Q: What conventional cell volume has been measured for PtS2 (CdI2 type, P-3m1, Z = 1, 523 K)?
A: 55.31 Å³, or 18.44 Å³ per atom.